Within r²SCAN+rVV10, monoclinic rubidium lithium neptunium selenide (Rb$_3$LiNp$_2$Se$_6$) [C2/m, #12] is found to have a sizes of spin moments (with spin-orbit coupling, Np) of 2.88 μB.